Ta2VFe3 (R-3m) / PET-OMat-S (machine-learned potential) / volume of the conventional unit cell (hexagonal axes): 240.1 Å³ / number of atoms in the cell: 18 / volume per atom: 13.34 Å³
Co3Ni2 (R-3m) / PBEsol / volume of the conventional unit cell (hexagonal axes): 155.8 Å³ / number of formula units Z: 3
WMoGe4 (P4/mmm) / PET-OMat-S (machine-learned potential) / volume of the conventional unit cell: 92.46 Å³ / number of formula units Z: 1
RbSbO2 (C2/c) / PET-OMat-S (machine-learned potential) / volume of the conventional unit cell (16 atoms): 361.6 Å³